DFT results

We ran r2SCAN+rVV10 on NiC2N2SeS (Cm) (+1.5% [010] uniaxial strain) and found that its largest spin moment on one atom is 1.467 μB, its energy relative to the unstrained cell is 0.508 meV/atom and its uniaxial stress, positive in tension is 0.651 GPa.
We ran LDA+U on CsErS2 (R-3m) (-2.4% biaxial strain in the (0001) plane) and found that its largest spin moment on one atom is 2.921 μB.
When ordered Ni2Sn0.5Si0.5O4 (F-43m) (parallel magnetic moments) is calculated with PBEsol, the largest spin moment on one atom is 1.538 μB.
Measurements on Mn2N (orthorhombic, Pbcn) find an ordered moment of 1.6 μB (for Mn, 120 K). When dimanganese nitride (P-31m) (parallel magnetic moments) is calculated with HSE06, the largest spin moment on one atom is 2.669 μB.